First-principles data

Ti4FeCu (P4/mmm)
functional: r2SCAN
interband imaginary permittivity ε″ at 3 eV: 17
interband imaginary permittivity ε″ at 5 eV: 9.2

Y3Pt4Al4 (Immm)
functional: r2SCAN
interband imaginary permittivity ε″ at 0.5 eV: 84
interband imaginary permittivity ε″ at 0.75 eV: 55
interband imaginary permittivity ε″ at 1 eV: 34
interband imaginary permittivity ε″ at 1.25 eV: 29
interband imaginary permittivity ε″ at 1.5 eV: 25
interband imaginary permittivity ε″ at 2 eV: 15

Y2Sc3 (R-3m)
functional: r2SCAN
interband imaginary permittivity ε″ at 0.5 eV: 49
interband imaginary permittivity ε″ at 0.75 eV: 32
interband imaginary permittivity ε″ at 1 eV: 28
interband imaginary permittivity ε″ at 1.25 eV: 23
interband imaginary permittivity ε″ at 1.5 eV: 19
interband imaginary permittivity ε″ at 2 eV: 14

TeSe (Cmcm)
functional: r2SCAN+rVV10
interband imaginary permittivity ε″ at 3 eV: 2.1
interband imaginary permittivity ε″ at 5 eV: 0.45

CaLa2Ga3 (P4/mmm)
functional: r2SCAN
interband imaginary permittivity ε″ at 3 eV: 9.8
interband imaginary permittivity ε″ at 5 eV: 4.1

Y2PdSn3 (Cm)
functional: r2SCAN
interband imaginary permittivity ε″ at 3 eV: 15
interband imaginary permittivity ε″ at 5 eV: 8.2

ThRu2GeSi (I4mm)
functional: r2SCAN
interband imaginary permittivity ε″ at 3 eV: 11
interband imaginary permittivity ε″ at 5 eV: 12

Pt2RhSn (P4/mmm)
functional: r2SCAN
interband imaginary permittivity ε″ at 3 eV: 19
interband imaginary permittivity ε″ at 5 eV: 8.0

MgSc2NbN4 (P2/m)
functional: r2SCAN
interband imaginary permittivity ε″ at 0.5 eV: 2.7
interband imaginary permittivity ε″ at 0.75 eV: 0.66
interband imaginary permittivity ε″ at 1 eV: 0.34
interband imaginary permittivity ε″ at 1.25 eV: 0.24
interband imaginary permittivity ε″ at 1.5 eV: 1.9
interband imaginary permittivity ε″ at 2 eV: 1.4

Cu6Au2Ga (C2/m)
functional: r2SCAN
interband imaginary permittivity ε″ at 3 eV: 8.0
interband imaginary permittivity ε″ at 5 eV: 5.2

Na2HgIn3 (Pmm2)
functional: r2SCAN
interband imaginary permittivity ε″ at 3 eV: 8.0
interband imaginary permittivity ε″ at 5 eV: 2.6

La2Sc2Ga2O (I4/mmm)
functional: r2SCAN
interband imaginary permittivity ε″ at 3 eV: 11
interband imaginary permittivity ε″ at 5 eV: 8.5

LaRhAgSn2 (P4/nmm)
functional: r2SCAN
interband imaginary permittivity ε″ at 0.5 eV: 50
interband imaginary permittivity ε″ at 0.75 eV: 37
interband imaginary permittivity ε″ at 1 eV: 25
interband imaginary permittivity ε″ at 1.25 eV: 20
interband imaginary permittivity ε″ at 1.5 eV: 14
interband imaginary permittivity ε″ at 2 eV: 12

BaCaGaGeN (P2_1/m)
functional: r2SCAN
interband imaginary permittivity ε″ at 0.5 eV: 0.08
interband imaginary permittivity ε″ at 0.75 eV: 3.0
interband imaginary permittivity ε″ at 1 eV: 5.9
interband imaginary permittivity ε″ at 1.25 eV: 8.0
interband imaginary permittivity ε″ at 1.5 eV: 9.8
interband imaginary permittivity ε″ at 2 eV: 8.6

CaMgPt2Ga2 (P-3m1)
functional: r2SCAN
interband imaginary permittivity ε″ at 0.5 eV: 18
interband imaginary permittivity ε″ at 0.75 eV: 21
interband imaginary permittivity ε″ at 1 eV: 22
interband imaginary permittivity ε″ at 1.25 eV: 11
interband imaginary permittivity ε″ at 1.5 eV: 12
interband imaginary permittivity ε″ at 2 eV: 12

Nb4MoMn (P4/mmm)
functional: r2SCAN
interband imaginary permittivity ε″ at 3 eV: 22
interband imaginary permittivity ε″ at 5 eV: 16

La2Rh4PtSb3 (P-4m2)
functional: r2SCAN
interband imaginary permittivity ε″ at 3 eV: 12
interband imaginary permittivity ε″ at 5 eV: 8.7

HfIr (P2_1/m)
functional: r2SCAN
interband imaginary permittivity ε″ at 0.5 eV: 23
interband imaginary permittivity ε″ at 0.75 eV: 29
interband imaginary permittivity ε″ at 1 eV: 33
interband imaginary permittivity ε″ at 1.25 eV: 35
interband imaginary permittivity ε″ at 1.5 eV: 25
interband imaginary permittivity ε″ at 2 eV: 19

Pt2Zn3Sn2 (P6_3/mmc)
functional: r2SCAN
interband imaginary permittivity ε″ at 0.5 eV: 74
interband imaginary permittivity ε″ at 0.75 eV: 39
interband imaginary permittivity ε″ at 1 eV: 19
interband imaginary permittivity ε″ at 1.25 eV: 14
interband imaginary permittivity ε″ at 1.5 eV: 15
interband imaginary permittivity ε″ at 2 eV: 19

La2NiGa6 (Fm-3m)
functional: r2SCAN
interband imaginary permittivity ε″ at 0.5 eV: 52
interband imaginary permittivity ε″ at 0.75 eV: 38
interband imaginary permittivity ε″ at 1 eV: 36
interband imaginary permittivity ε″ at 1.25 eV: 37
interband imaginary permittivity ε″ at 1.5 eV: 29
interband imaginary permittivity ε″ at 2 eV: 26

Mg3Ag (Pmmn)
functional: r2SCAN
interband imaginary permittivity ε″ at 0.5 eV: 32
interband imaginary permittivity ε″ at 0.75 eV: 14
interband imaginary permittivity ε″ at 1 eV: 15
interband imaginary permittivity ε″ at 1.25 eV: 26
interband imaginary permittivity ε″ at 1.5 eV: 56
interband imaginary permittivity ε″ at 2 eV: 20

Nb4NiBi2 (I4/mcm)
functional: r2SCAN
interband imaginary permittivity ε″ at 0.5 eV: 70
interband imaginary permittivity ε″ at 0.75 eV: 41
interband imaginary permittivity ε″ at 1 eV: 27
interband imaginary permittivity ε″ at 1.25 eV: 28
interband imaginary permittivity ε″ at 1.5 eV: 27
interband imaginary permittivity ε″ at 2 eV: 27

TiTaNbMo (Imm2)
functional: r2SCAN
interband imaginary permittivity ε″ at 3 eV: 18
interband imaginary permittivity ε″ at 5 eV: 17

Y2Pt3Zn (P6_3/mmc)
functional: r2SCAN
interband imaginary permittivity ε″ at 0.5 eV: 48
interband imaginary permittivity ε″ at 0.75 eV: 31
interband imaginary permittivity ε″ at 1 eV: 29
interband imaginary permittivity ε″ at 1.25 eV: 24
interband imaginary permittivity ε″ at 1.5 eV: 22
interband imaginary permittivity ε″ at 2 eV: 21